DFT results

When magnesium aluminum boride (MgAl₂B₆) (P6/mmm) is calculated with PET-OMat-S (machine-learned potential), the formation energy from the elements is -0.09 eV per atom.

We ran r²SCAN on Na₃Li₂Fe₃Zr₂Ti₂O₁₅ (P3) and found that its formation energy from the elements is -2.56 eV per atom.

When lithium promethium holmium telluride (Li₃PmHo₂Te₆) (C2/m) is calculated with r2SCAN+rVV10, the formation energy from the elements is -1.52 eV per atom.

We ran r2SCAN+rVV10 on C₉H₁₀N₄O₃ (P1̄) and found that its formation energy from the elements is -0.17 eV per atom.